Calculated properties

PBEsol+DMFT run on LaSmRh4Si4 [Cmmm], -0.5% biaxial strain in the (010) plane finished: Sommerfeld coefficient = 13.77 mJ/(mol K²)
r²SCAN run on La3Al4Si2 [C2/m] finished: hull distance = 10 meV per atom, cohesive energy per atom = 4.61 eV per atom, D(EF) = 0.33 per eV per atom, bare Sommerfeld coefficient = 7.11 mJ/(mol K²), ρ_calc = 4.48 g cm⁻³
r²SCAN run on Mn2AuSe4 [C2/m] finished: hull distance = 59 meV per atom, cohesive energy per atom = 3.39 eV per atom, D(EF) = 0.29 per eV per atom, bare Sommerfeld coefficient = 4.76 mJ/(mol K²), ρ_calc = 6.08 g cm⁻³, SOC-corrected formation energy = -0.529 eV per atom
r²SCAN run on ordered Mg0.5Hg0.5O [R-3m] finished: entropy at 298.15 K = 45.26 J/(mol K)
r²SCAN run on YScRuIr [F-43m] finished: hull distance = 58 meV per atom, cohesive energy per atom = 6.11 eV per atom, D(EF) = 0.44 per eV per atom, bare Sommerfeld coefficient = 4.12 mJ/(mol K²), ρ_calc = 9.85 g cm⁻³, SOC-corrected formation energy = -0.703 eV per atom
r²SCAN run on hafnium tetrafluoride (HfF4) [P2_1/c] finished: heat capacity at constant volume (50 K) = 14.5 J/(mol K), heat capacity at constant volume (100 K) = 44.0 J/(mol K), heat capacity at constant volume (200 K) = 84.5 J/(mol K), heat capacity at constant volume (298 K) = 102.5 J/(mol K), heat capacity at constant volume (600 K) = 118.0 J/(mol K), heat capacity at constant volume (1000 K) = 122.5 J/(mol K); vs measured: HfF4 (C2/c): heat capacity = 100.4 J/(mol K) (298.15 K)
r²SCAN run on Nb6PtSn [Pm-3] finished: hull distance = 41 meV per atom, cohesive energy per atom = 6.24 eV per atom, D(EF) = 1.33 per eV per atom, bare Sommerfeld coefficient = 25.04 mJ/(mol K²), ρ_calc = 10.08 g cm⁻³, SOC-corrected formation energy = -0.307 eV per atom
r²SCAN run on Ca2Rh5Ga2Sb [P4/mbm] finished: hull distance = 25 meV per atom, cohesive energy per atom = 4.64 eV per atom, D(EF) = 0.37 per eV per atom, bare Sommerfeld coefficient = 8.7 mJ/(mol K²), ρ_calc = 8.36 g cm⁻³, SOC-corrected formation energy = -0.675 eV per atom